DFT results

Formula & Space group & Theory & G-modulus [GPa] & Young's modulus of elasticity [GPa] & Poisson ratio (ν) & Density [g/cm^3] & Bulk modulus [GPa] & Universal anisotropy factor AU \\
\hline
Mg2Pd2Au3 & C2/m & r2SCAN & 37.8 & 103 & 0.36 & 12.2 & 127 & 0.96 \\